compound	space group	method	remark	result
amorphous Bi50Pb36Zr14 oxide	-	r²SCAN+rVV10	a learned potential made the glass; the cells have voids	phonon entropy at 300 K 3.62 k_B per atom; vibrational zero-point energy 48.2 meV per atom
Ni3Ag3TeO8	C2/m	r²SCAN+U	-	energy above the convex hull 24 meV per atom; DOS at the Fermi level 0.22 per eV per atom; bare linear specific-heat coefficient γb 7.8 mJ/(mol K²); crystal density 6.43 g/cm³; E_form (SOC) -0.902 eV per atom